* Ba2CaMg2O16Si4Sr3 (Pm, monoclinic): r2SCAN meta-GGA largest purely electronic Pockels coefficient r_el 0.05 pm/V
* BiGaTe (Cm, monoclinic): r²SCAN+rVV10 and r²SCAN (remark: signs depend on the cell's orientation) piezoelectric modulus e11 0.32 C/m², piezoelectric modulus e12 -0.06 C/m², piezoelectric modulus e13 0.04 C/m², piezoelectric modulus e15 0.04 C/m², piezoelectric modulus e24 0.13 C/m², piezoelectric modulus e26 0.05 C/m²
* N5Zr4 (C2/m, monoclinic): r2SCAN meta-GGA superconducting gap Δ 1.2 meV, relative width of the superconducting gap distribution 72 %, London penetration depth λ_L 92 nm, superconducting coherence length 41 nm, electronic specific heat coefficient γ including electron-phonon enhancement 8.2 mJ/(K² mol of formula units), D(E_F) including both spins 0.23 per eV per atom
* FeNaO6Sb2 (R3, rhombohedral): r2SCAN meta-GGA (remark: not the ground state) largest on-site spin moment 4.075 Bohr magnetons